Simulation summary

Formula; Space group; Method; Energy above hull (E_hull) [meV atom⁻¹]; Cohesive energy E_c [eV/atom]; Density [g/cc]
cerium tetrabromide (CeBr₄); #12; r2SCAN+rVV10; 20; 3.79; 4.52